a cubic NaCl(100)/orthorhombic BaCO3(101) stack was studied in r²SCAN+rVV10 with HSE06 band edges, where its valence offset (film less substrate) equals -0.327 eV and its conduction offset (film less substrate) equals 0.0938 eV.

Within hybrid DFT (HSE06), a tetragonal AgAlS2(110)/tetragonal MgGeP2(110) stack (remark: not checked against measurements) is found to have a valence offset (film less substrate) of -0.85 eV and a conduction offset (film less substrate) of 0.25 eV.

a trigonal CaZn2As2(0001)/hexagonal InN(0001)A stack was studied in r²SCAN+rVV10 with HSE06 band edges, where its valence offset (film less substrate) equals 1.07 eV and its conduction offset (film less substrate) equals 1.59 eV.

Within r²SCAN+rVV10 with HSE06 band edges, a TiO2(101) [I4_1/amd]/rhombohedral Sr3P2O8(01-12) stack is found to have a valence offset (film less substrate) of -0.304 eV and a conduction offset (film less substrate) of -4.25 eV.

P63mc GaN(0001)A on P-3m1 SnS2(0001) was studied in r²SCAN+rVV10 with HSE06 band edges, where its valence offset (film less substrate) equals -0.701 eV and its conduction offset (film less substrate) equals 0.215 eV.

Within r²SCAN+rVV10 with HSE06 band edges, a tetragonal SnF4(001)/tetragonal YPO4(110) stack is found to have a valence offset (film less substrate) of -1.76 eV and a conduction offset (film less substrate) of -4.09 eV.

a tetragonal CuGaTe2(110)/tetragonal CuAlTe2(110) stack, lattice match 3 was studied in r²SCAN+rVV10 (remark: this method missed its lab check), where its valence offset (film less substrate) equals 0.23 eV and its conduction offset (film less substrate) equals -0.72 eV.

Within r²SCAN+rVV10 with HSE06 band edges, a rhombohedral RbNdSe2(10-14)/tetragonal PbTiO3(100) stack (remark: 4f levels left out) is found to have a valence offset (film less substrate) of 1.50 eV and a conduction offset (film less substrate) of 1.15 eV.

a cubic CdS(110)/tetragonal Nd2O2Te(103) stack was studied in r²SCAN+rVV10 with HSE06 band edges (remark: 4f levels left out), where its valence offset (film less substrate) equals -1.43 eV and its conduction offset (film less substrate) equals -1.49 eV.

a cubic ZnTe(100)/tetragonal CuAlTe2(001) stack, lattice match 3 was studied in r²SCAN+rVV10 with HSE06 band edges (remark: not checked against measurements), where its valence offset (film less substrate) equals -0.21 eV and its conduction offset (film less substrate) equals -0.29 eV.

a rhombohedral GeTe(11-20)/cubic Y3Al5O12(110) stack was studied in r²SCAN+rVV10 with HSE06 band edges, where its valence offset (film less substrate) equals 3.98 eV and its conduction offset (film less substrate) equals -1.57 eV.

Within r²SCAN+rVV10 with HSE06 band edges, a tetragonal ZnGeP2(110)/tetragonal CuGaSe2(110) stack is found to have a valence offset (film less substrate) of -0.0286 eV and a conduction offset (film less substrate) of 0.475 eV.

Within r²SCAN+rVV10 with HSE06 band edges, a cubic CdTe(100)/monoclinic TaON(11-1) stack is found to have a valence offset (film less substrate) of 2.38 eV and a conduction offset (film less substrate) of 0.592 eV.

Within r²SCAN+rVV10 with HSE06 band edges, a tetragonal ZrO2(001)/trigonal CaSb2O6(10-12) stack is found to have a valence offset (film less substrate) of 0.655 eV and a conduction offset (film less substrate) of 1.54 eV.

Within r²SCAN+rVV10 with HSE06 band edges, a cubic TaRuSb(100)/tetragonal ZnGa2Te4(100) stack is found to have a valence offset (film less substrate) of -0.259 eV and a conduction offset (film less substrate) of -0.551 eV.

Within r²SCAN+rVV10 with HSE06 band edges, a tetragonal MgF2(100)/cubic HfPdSn(110) stack is found to have a valence offset (film less substrate) of -6.56 eV and a conduction offset (film less substrate) of 2.49 eV.

Within r²SCAN+rVV10 with HSE06 band edges, a rhombohedral CaSnF6(01-12)/cubic InSb(110) stack is found to have a valence offset (film less substrate) of -6.55 eV and a conduction offset (film less substrate) of 1.33 eV.

an orthorhombic Rb2S5(001)/tetragonal CuInSe2(110) stack was studied in r²SCAN+rVV10 with HSE06 band edges, where its valence offset (film less substrate) equals -0.776 eV and its conduction offset (film less substrate) equals 1.24 eV.

Within r²SCAN+rVV10 with HSE06 band edges, a cubic BeS(110)/trigonal Te(10-10) stack is found to have a valence offset (film less substrate) of -2.00 eV and a conduction offset (film less substrate) of 1.67 eV.

Within r²SCAN+rVV10 with HSE06 band edges, an orthorhombic NaMgF3(101)/cubic RbBr(100) stack is found to have a valence offset (film less substrate) of -3.14 eV and a conduction offset (film less substrate) of 1.11 eV.

Within r²SCAN+rVV10 with HSE06 band edges, Imma Ca3GeO(110) on R-3m MgAl2Se4(0001) is found to have a valence offset (film less substrate) of 2.10 eV and a conduction offset (film less substrate) of 0.75 eV.

an orthorhombic MoO3(100)/cubic SrF2(111) stack was studied in r²SCAN+rVV10 with HSE06 band edges, where its valence offset (film less substrate) equals -0.09 eV and its conduction offset (film less substrate) equals -5.96 eV.

Within r²SCAN+rVV10 with HSE06 band edges, a trigonal SnSe2(0001)/cubic KMgF3(100) stack is found to have a valence offset (film less substrate) of 2.91 eV and a conduction offset (film less substrate) of -5.62 eV.

P-3m1 MgBr2(0001) on C2/c LaNbO4(22-1) was studied in r²SCAN+rVV10 with HSE06 band edges, where its valence offset (film less substrate) equals 0.314 eV and its conduction offset (film less substrate) equals 0.513 eV.

Within r²SCAN+rVV10 with HSE06 band edges, an orthorhombic CaB2O4(001)/monoclinic SrBi2O4(100) stack is found to have a valence offset (film less substrate) of -1.06 eV and a conduction offset (film less substrate) of 2.63 eV.

Within r²SCAN+rVV10 with HSE06 band edges, a tetragonal TeO2(101)/tetragonal LaOBr(001) stack is found to have a valence offset (film less substrate) of 0.607 eV and a conduction offset (film less substrate) of -0.292 eV.

Fm-3m LiI(110) on R-3c Ba3W2O9(01-12) was studied in r²SCAN+rVV10 with HSE06 band edges, where its valence offset (film less substrate) equals 1.74 eV and its conduction offset (film less substrate) equals 1.78 eV.

Within r²SCAN+rVV10 with HSE06 band edges, a hexagonal LaBr3(10-10)/orthorhombic GeSe(100) stack is found to have a valence offset (film less substrate) of -2.81 eV and a conduction offset (film less substrate) of 0.26 eV.

Within r²SCAN+rVV10 with HSE06 band edges, a rhombohedral RbSmO2(0001)/cubic InP(100) stack (remark: 4f levels left out) is found to have a valence offset (film less substrate) of 0.930 eV and a conduction offset (film less substrate) of 4.43 eV.

a cubic AgI(100)/cubic CdTe(100) stack, lattice match 2 was studied in r²SCAN+rVV10 with dielectric-dependent hybrid r²SCAN band edges (remark: not checked against measurements), where its valence offset (film less substrate) equals -0.16 eV and its conduction offset (film less substrate) equals 1.19 eV.

Within r²SCAN+rVV10 with HSE06 band edges, an orthorhombic ZnGeN2(100)/orthorhombic Cu2HgSiS4(110) stack is found to have a valence offset (film less substrate) of -1.22 eV and a conduction offset (film less substrate) of 0.407 eV.

Within r²SCAN+rVV10 with HSE06 band edges, an orthorhombic ZrO2(210)/tetragonal CuGaS2(101) stack is found to have a valence offset (film less substrate) of -3.30 eV and a conduction offset (film less substrate) of 0.02 eV.